Simulation summary

According to r2SCAN+rVV10, CuAl2(211) on a B6As(10-11) substrate has a shortest distance across the interface of 2.10 Å and an interfacial dipole of -0.87 eV. According to r2SCAN+rVV10, P-6m2 MoC(11-20) on Pcca BiGaO3(001) has a shortest distance across the interface of 2.01 Å and an interfacial dipole of -0.64 eV. According to r2SCAN+rVV10, ZrTe(11-20) on a BaTe3(100) substrate has a shortest distance across the interface of 2.84 Å and an interfacial dipole of -1.05 eV. At the r2SCAN+rVV10 level, Fm-3m ThP(100) on P-4m2 AlInAs2(001) [zincblende (100)] shows a shortest distance across the interface of 3.05 Å and an interfacial dipole of -1.16 eV. At the r2SCAN+rVV10 level, NdHg(110) on a MgF2(110) substrate shows a shortest distance across the interface of 2.46 Å and an interfacial dipole of -0.39 eV. At the r2SCAN+rVV10 level, V3Ge(111) on a MoSe2(0001) substrate shows a shortest distance across the interface of 2.44 Å and an interfacial dipole of -0.71 eV. At the r2SCAN+rVV10 level, LaCuO3(01-12) on a SiO2(001) [I-42d] substrate shows a shortest distance across the interface of 1.60 Å and an interfacial dipole of -4.36 eV. According to r2SCAN+rVV10, Ti2O(01-11) on an InN(10-10) substrate has a shortest distance across the interface of 1.85 Å and an interfacial dipole of -1.01 eV.